We ran r2SCAN on the monoclinic Y4Ni6Al23(001) surface (C2/m, monoclinic) (Al termination above Al and Al) and found that its work function is 4.31 eV.
When the (001) surface of V2FePt3 (Cmmm) (ending in V2Fe over 3 Pt) is calculated with r2SCAN, the work function is 4.58 eV.
When the tetragonal SrAgAl6(102) surface (P4/mmm, tetragonal) (Al termination above Al and Al) is calculated with r2SCAN, the work function is 4.20 eV.
When the monoclinic SrCeI4(11-1) surface (C2/c, monoclinic) (half a layer of I termination above I) is calculated with r2SCAN, the work function is 3.11 eV.
We ran r2SCAN on the tetragonal CaMn2Ge2H(113) surface (P4/mmm, tetragonal) and found that its work function is 4.04 eV.
When the monoclinic Ni3Se4(20-1) surface (half a layer of Ni termination above Se) is calculated with r2SCAN, the work function is 5.36 eV.
When the orthorhombic Y3IrO(100) surface (Cmcm, orthorhombic) (film thickness 5.5 Å) is calculated with r2SCAN, the work function is 3.14 eV.
When the (110) surface of La2NiSn4 (Amm2) (8.0 Å film) is calculated with HSE12s, the work function is 3.56 eV.
When the triclinic AgPtF6(10-1) surface (P-1, triclinic) (half a layer of F termination above F) is calculated with r2SCAN, the work function is 8.32 eV.
We ran r2SCAN on the (118) surface of LiGe (I41/amd) and found that its work function is 3.78 eV.
When the tetragonal BaLa2Zn3(110) surface (P4/mmm, tetragonal) (film thickness 5.3 Å) is calculated with HSE06, the work function is 2.76 eV.
When the hexagonal NbC(10-11) surface (P6_3/mmc, hexagonal) (C termination above Nb, half a layer of Nb, 2 C (out of 3 C), C, half a layer of Nb and Nb) is calculated with r2SCAN, the work function is 4.28 eV. In experiments on NbC (Fm-3m), the work function is 4.02 eV (298 K).
We ran r2SCAN on the hexagonal CaZnGe(10-10) surface (P6_3/mmc, hexagonal) (ZnGe termination above ZnGe) and found that its work function is 4.79 eV.
We ran r2SCAN on the tetragonal Hf2Ag(101) surface (I4/mmm, tetragonal) (Hf termination above Hf) and found that its work function is 3.63 eV.
We ran r2SCAN on a thin film exposing the (110) face of NiFe (≈9-Å-thick layer, film plane {100} in the underlying cubic frame) and found that its work function is 4.61 eV.
When the orthorhombic Mg5In3(001) surface (Fmmm, orthorhombic) (MgIn termination above 2 Mg) is calculated with r2SCAN, the work function is 3.60 eV.
When the hexagonal SmAg2Zn3(30-31) surface (P6/mmm, hexagonal) is calculated with r2SCAN, the work function is 3.65 eV.
When the tetragonal Ba2Zn(101) surface (I4/mcm, tetragonal) (film thickness 11.0 Å) is calculated with optPBE-vdW, the work function is 2.64 eV.
When the cubic Mg3Mo2Al18(111) surface (Fd-3m, cubic) (3 Al termination above 3 Al and 6 Al) is calculated with r2SCAN, the work function is 4.44 eV.
When the orthorhombic CuMnHfSe4(001) surface (Imma, orthorhombic) (Cu termination above Hf2Se4) is calculated with r2SCAN, the work function is 5.28 eV.
When the (10-10) surface of RuNb3S6 (P6322) (ending in half a plane of Nb2S4 over RuNb2S4) is calculated with r2SCAN, the work function is 4.51 eV.
When the orthorhombic TiMn2B4(114) surface (Immm, orthorhombic) is calculated with r2SCAN, the work function is 4.39 eV.
We ran r2SCAN on the cubic MgHfRhIr(100) surface (F-43m, cubic) (RhIr termination above MgHf) and found that its work function is 4.30 eV.
We ran r2SCAN on the (10-11) surface of Ba3Au2 (R-3) (ending in BaAu over Ba) and found that its work function is 2.47 eV.